DFT results

(105)-oriented tetragonal Rb2Zn2P2Cl surface (space group I4/mmm) by PBEsol → work function 3.97 eV
(100)-oriented tetragonal Sc5Bi4Te surface (space group I4/m), ScBi termination above ScBi, ScBi and ScBi by r2SCAN+rVV10 → work function 3.99 eV
(010)-oriented monoclinic Cu2GaSe2S surface (space group Cc), CuSe termination above CuSe by r2SCAN → work function 5.63 eV
(103)-oriented tetragonal WSi2 surface (space group I4/mmm) by r2SCAN → work function 4.55 eV; vs measured: WSi2 (I4/mmm): work function 4.7 eV (approximate mid-value of reported values)
MgRuGa, (110) slab, ~14 Å thick by SG4 → work function 4.14 eV
YPt2Ge2 (space group P4/nmm), (112) surface, ending in PtGe over Y2Pt2Ge2 by r2SCAN → work function 4.24 eV
(01-12)-oriented trigonal Pt2Au surface (space group P-3m1) by r2SCAN → work function 5.37 eV
(0001)-oriented rhombohedral Mg4NiCu2 surface (space group R-3m), d_slab = 14.0 Å by HISS → work function 3.42 eV
(110)-oriented orthorhombic Tb2Ni2In surface (space group Cmmm), half a layer of In termination above Ni by r2SCAN → work function 3.86 eV
(100)-oriented cubic MgCuSn surface (space group F-43m) by r2SCAN → work function 4.07 eV
Pt3Si (space group Pnma), (100) surface, ending in 2 Pt over Si, 2 Pt and Si by r2SCAN → work function 5.04 eV
(110)-oriented tetragonal Y2HfIr3 surface (space group P4/mmm), Y2HfIr3 termination above Y2HfIr3 by r2SCAN → work function 3.75 eV